r2SCAN run on hexagonal Ti3Zr4 (P6_3/m) finished: zirconium 4d occupation number per atom = 3.2, mean energy of the filled zirconium 4d states measured from the Fermi level = -1.60 eV, titanium 3d occupation number per atom = 2.8, mean energy of the filled titanium 3d states measured from the Fermi level = -1.31 eV
MS1 run on tetragonal SnPb3Se2Te2 (P4/mmm) finished: volume per atom = 31 Å^3/atom